η-Cu₂Ti₄O; r²SCAN; K0: 166 GPa
Zr₄Sb₂O₁₁ (space group C2/c); r²SCAN; magnetization M: 0.00 μB/atom
LiHg2BSe4 (space group I-4); SOGGA11-X; cell volume per atom: 23.4 A^3/atom
VCuAg₂Te₄ (space group P4̄2m); r2SCAN + spin-orbit coupling (remark: The undoped crystal's own electrons and holes change the coefficient by 10 μV/K or more up to 10¹⁸ per cm³ at 600 K and up to 10¹⁹ at 900 K, and the second set's often at heavier doping and lower temperature too. Those values hang on the gap, and on giving electrons and holes the same relaxation time. r2SCAN usually makes a gap too narrow); undoped electrical conductivity over relaxation time at 300 K: 7e-05 ×10¹⁸ per Ω m s; undoped electrical conductivity over relaxation time at 600 K: 0.050 ×10¹⁸ per Ω m s; undoped electrical conductivity over relaxation time at 900 K: 0.56 ×10¹⁸ per Ω m s
Sn₂AuS (space group R3̄m); r²SCAN; ε′(633 nm): -8.2; imaginary part of the dielectric function at 633 nm: 27
C₁₀H₁₀Cl₂N₂S₂Zn (space group C2/c); r2SCAN+rVV10; hole effective mass mh* at 20° to the [101] axis: 2.5 m_0; hole effective mass mh* at 2° to the [101̄] axis: 3.6 m_0
Ru₂SbAs₃ (space group Pm); HSE06 + spin-orbit coupling; undoped electrical conductivity over relaxation time at 300 K: 8.2e-06 ×10¹⁸ per Ω m s; undoped electrical conductivity over relaxation time at 600 K: 0.015 ×10¹⁸ per Ω m s; undoped electrical conductivity over relaxation time at 900 K: 0.24 ×10¹⁸ per Ω m s
Pd₅P (space group C2/m); r²SCAN; L*: 79; CIELAB a*: 2; b*: 5; colour coordinate C* (CIELAB): 6
Y2ScSb2 (space group P4/mbm); r²SCAN; Curie temp.: 98 K; TMF: 141 K; paramagnetic Curie–Weiss temperature: 136 K; bandwidth of spin-wave excitations: 436 meV
Hg₃O₂BF₄I₂ (space group P2₁/c); HSE; theoretical Eg^dir: 1.14 eV
NbAmO₄ (space group P2/c); r²SCAN; theoretical Eg: 0.78 eV
amorphous Zr70Al30 oxide; r2SCAN+rVV10 (remark: a learned potential made the glass; this method failed its lab check; its conductivities tend to be low); Allen–Feldman thermal conductivity κAF at 300 K: 1.06 W/m-K; coefficient of thermal diffusivity at 300 K: 0.421 mm²/s